1. Ba₂ZnAsN [P2₁/m, monoclinic]: r²SCAN+rVV10 vibrational entropy (50 K) 27.5 J/(mol K), vibrational entropy (100 K) 74.5 J/(mol K), vibrational entropy (200 K) 142.5 J/(mol K), vibrational entropy (298 K) 187.5 J/(mol K), vibrational entropy (600 K) 271.5 J/(mol K), vibrational entropy (1000 K) 334.5 J/(mol K)
2. wurtzite-derived Mg₂SbN₃: r²SCAN vibrational entropy (50 K) 4.2 J/(mol K), vibrational entropy (100 K) 19.2 J/(mol K), vibrational entropy (200 K) 58.8 J/(mol K), vibrational entropy (298 K) 96.6 J/(mol K), vibrational entropy (600 K) 183.6 J/(mol K), vibrational entropy (1000 K) 255.6 J/(mol K)